Formula & Space group & Case & lab value & Method & Remark & Result \\
\hline
monoclinic MoTiZrO$_6$ & Cm & - & - & PBEsol+DMFT & - & long-time d-shell moment in the paramagnet (maximum over sites) 1.709 Bohr magnetons; max. d-shell μ$_{inst}$ 2.159 Bohr magnetons \\
ScNbB4 & Immm & dilute Al solute & - & r2SCAN & it replaces Nb; with a chemical potential of -2.84 eV for the replaced atom & solution energy relative to the elemental solute -0.02 eV \\
monoclinic C$_{13}$H$_{19}$NO$_2$ & Cc & - & - & r2SCAN+rVV10 shifted to the HSE06 gap & - & refractive index n along [010] at λ = 589 nm 1.67; n(589 nm) at 44° from the a axis 1.69; principal refractive index at 589 nm (axis inclined 38° to c) 1.81 \\
V5Co & Cmmm & - & - & r2SCAN & - & cobalt site moment 1.20 Bohr magnetons \\
tetragonal NbAs(001) deposited on rhombohedral GeTe(11$\bar{2}$0) & - & - & - & r2SCAN+rVV10 & - & d$_{min}$ (film–substrate) 2.54 Å \\
trigonal Ge$_4$Sn$_2$SeTe$_5$ & P3m1 & - & - & HSE06 & - & computed smallest valence-to-conduction band gap at the same k-point 0.634 eV; hole effective mass m$_h$* harmonically averaged over directions 0.370 m_e \\
triclinic C$_{16}$H$_{16}$N$_2$O$_3$ & P$\bar{1}$ & - & - & r2SCAN+rVV10 & - & hole band mass in a direction inclined at 7° to [100] 5.1 m_e; effective mass of holes at 5° to the b-axis 6.3 m_e \\
monoclinic In$_3$V$_2$Sc$_4$N$_3$ & C2/c & - & - & r2SCAN & - & Fermi-level DOS projected onto Sc 3d orbitals (per eV per Sc atom) 0.36; Fermi-level DOS projected onto V 3d orbitals (per eV per V atom) 0.86; Fermi-level DOS projected onto In 5s orbitals (per eV per In atom) 0.049; Fermi-level DOS projected onto In 5p orbitals (per eV per In atom) 0.20; Fermi-level DOS projected onto N 2p orbitals (per eV per N atom) 0.044 \\
monoclinic P$_2$H & C2/m & - & P4H2 (phase not stated): formation enthalpy 28.84 kJ/mol (298 K) & optB88-vdW & - & E$_f$ 0.0 eV atom⁻¹ \\
monoclinic Al$_2$Se$_3$S$_2$ & Cm & constrained to the In$_2$Se$_3$S$_2$ lattice & - & r2SCAN+D3(BJ) & doubtful & hole effective mass m$_h$* harmonically averaged over directions 0.581 m_e \\
orthorhombic CsP$_7$ & Pbcm & 300 K & - & r2SCAN+rVV10 & - & frequency ω at which the normalized cumulative κ$_L$ of 100 nm grains reaches 50% 114 cm-1; frequency ω at which the normalized cumulative κ$_L$ of 100 nm grains reaches 90% 265 cm-1 \\
orthorhombic In$_4$Ba$_5$Te$_4$S$_7$ & Imm2 & 300 K & - & r2SCAN+rVV10 & - & 50% thermal conductivity accumulation frequency 37 cm-1; 90% thermal conductivity accumulation frequency 89 cm-1 \\
V6MoTc2 & C2/m & - & - & r2SCAN & - & mean E$_{vac}$ for a set of vacancies 3.56 eV \\
(100)-oriented tetragonal PdHf$_2$Ge$_2$ surface & P4/mbm & 6.5 Å thick & - & r2SCAN & - & work function 3.7 eV \\
tetragonal PdIrGe & P4/nmm & - & - & PBEsol & - & computed bandgap energy 0.0 eV \\
monoclinic WO$_5$As & C2/c & - & - & r2SCAN+U & - & effective mass of holes in the b direction 3.8 m_e; hole band mass in a direction inclined at 9° to [100] 4.1 m_e; hole effective mass at 9 degrees from the direction perpendicular to the ab plane 26 m_e \\